DFT results

Compound & Symmetry & Theory & Remark & Result \\
\hline
rhombohedral MgCd$_3$SeS$_3$ & R3m & PBEsol & - & unit cell volume (hexagonal axes) 600.9 Å³; number of atoms in the cell 24 \\
rhombohedral HgMn$_3$S$_2$Te$_2$ & R3m & MACE-MPA-0 (machine-learned potential) & - & volume of the conventional unit cell (hexagonal axes, Z = 3) 681.7 Å³; volume per atom 28.41 Å³ \\
orthorhombic cobalt ditelluride & Pnnm & PBEsol & - & unit-cell volume (Z = 2) 125.7 Å³ \\
Rh5CdZnIn37 & P1 & r2SCAN & - & unit cell volume (Z = 1) 1040 Å³ \\
WIr2Ga & P4/mmm & vdW-DF-cx & - & unit cell volume (Z = 1) 58.00 Å³ \\
BaHgSn & P63/mmc & r2SCAN & - & unit-cell volume 205.2 Å³; number of atoms in the cell 6 \\
rhombohedral Al$_5$P$_2$AsSb$_2$ & R3m & r²SCAN+SOC & - & conventional cell volume (hexagonal axes) 731.1 Å³; number of atoms in the cell 30 \\
cubic perovskite lanthanum ferrite & - & rev-vdW-DF2 & doubtful & cell volume 56.33 Å³; number of atoms in the cell 5 \\